DFT results

| Formula | Symmetry | Functional | Remark | Magnetic moment per formula unit [μB] |
|---|---|---|---|---|
| TeSO4 | Cc, no. 9 | r2SCAN+rVV10 | - | 0.00 |
| BiCrBPTe6 | R-3, no. 148 | r2SCAN+rVV10 | - | 3.0 |
| Cu2Fe3Sn(PO4)6 | P1, no. 1 | r2SCAN+U | - | 4.38 |
| NaIn(OH)4 | P1, no. 1 | DFT (PBEsol) | - | 0.00 |
| SmIn2Ga3O9 | P63cm, no. 185 | r2SCAN meta-GGA | 4f moments left out | 0.00 |
| B2 PtAl | - | DFT (PBE) | - | 0.00 |
| Li2GeS3 | Cmc21, no. 36 | r2SCAN meta-GGA | - | 0.00 |
| Cu2BeGeS4 | I-4, no. 82 | r2SCAN+rVV10 | - | 0.00 |
| Ag2SiSe3 | Cmc21, no. 36 | DFT (PBE) | - | 0.00 |
| MnCuTe2 | P-3m1 | DFT (PBEsol) | another spin order may be lower | 3.97 |
| ZnAlSbTe | R3m, no. 160 | r2SCAN meta-GGA | - | 0.00 |
| Hf2VSnS8 | P2/m, no. 10 | HISS | another spin order may be lower | 1.00 |
| Ti2SiO6 | I4/mmm, no. 139 | DFT (PBE) | - | 0.00 |
| C8H12FeN2O4S | Pmc21 | r2SCAN+rVV10 | - | 0.00 |
| Ca3SnGe2(BO3)6 | P-1, no. 2 | r2SCAN meta-GGA | - | 0.00 |
| Ti3Co5B2 | P4/mbm, no. 127 | r2SCAN meta-GGA | - | 0.00 |